Calculated properties

Task: estimate the r2SCAN meta-GGA result for Al5Rh2Ac in Immm, #71.
Answer: optical reflectivity R at 450 nm 48 %, optical reflectivity R at 550 nm 50 %, optical reflectivity R at 633 nm 54 % and optical reflectivity R at 650 nm 57 %

Q: What does r2SCAN meta-GGA give for Pt4RhLa in Cmmm, #65?
A: The optical reflectivity R at 450 nm is 60 %, the optical reflectivity R at 550 nm is 61 %, the optical reflectivity R at 633 nm is 64 % and the optical reflectivity R at 650 nm is 64 %.

Task: estimate the r2SCAN meta-GGA result for RhMoNb4 in P2/m, #10.
Answer: optical reflectivity R at 450 nm 58 %, optical reflectivity R at 550 nm 65 %, optical reflectivity R at 633 nm 69 % and optical reflectivity R at 650 nm 70 %

Q: What does r2SCAN meta-GGA give for Ba2RhSn2 in C2/m?
A: The optical reflectivity R at 450 nm is 39 %, the optical reflectivity R at 550 nm is 42 %, the optical reflectivity R at 633 nm is 43 % and the optical reflectivity R at 650 nm is 44 %.

Task: estimate the r2SCAN meta-GGA result for Th3Co3Sb4 in I-43d.
Answer: optical reflectivity R at 450 nm 47 %, optical reflectivity R at 550 nm 44 %, optical reflectivity R at 633 nm 46 % and optical reflectivity R at 650 nm 47 %

Task: estimate the r2SCAN meta-GGA result for In6Zr5Mg in C2/m, #12.
Answer: optical reflectivity R at 450 nm 48 %, optical reflectivity R at 550 nm 49 %, optical reflectivity R at 633 nm 51 % and optical reflectivity R at 650 nm 51 %

Task: estimate the r2SCAN meta-GGA result for Ga4Au3Cu4 in P1, #1.
Answer: optical reflectivity R at 450 nm 60 %, optical reflectivity R at 550 nm 75 %, optical reflectivity R at 633 nm 82 % and optical reflectivity R at 650 nm 83 %

Task: estimate the r2SCAN meta-GGA result for Pt3Y2Ge in R-3m, #166.
Answer: optical reflectivity R at 450 nm 51 %, optical reflectivity R at 550 nm 55 %, optical reflectivity R at 633 nm 59 % and optical reflectivity R at 650 nm 60 %